{"formula": "AgO3Pt", "sg": "Fd-3m, no. 227", "xc": "r2SCAN", "magnetic moment [μB per formula unit]": 1.0}
{"formula": "Ca2Fe3O8Y", "sg": "P4/mmm, no. 123", "xc": "PBE+U", "net magnetic moment per formula unit [μB]": 0.00}